Calculated properties

## C8H7ClO3 in P21
r2SCAN+rVV10 results
enthalpy of formation: -0.37 eV per atom

## Ca4CdCuO6 in No. 12
HSE results
enthalpy of formation: -2.15 eV per atom